Simulation summary

Compound & Symmetry & Functional & Undoped Seebeck coefficient (600 K) [μV/K] & Undoped Seebeck coefficient (900 K) [μV/K] \\
\hline
Sr2Ag2ZrS5 & C2/m & HSE06 with spin–orbit coupling & -108 & -156 \\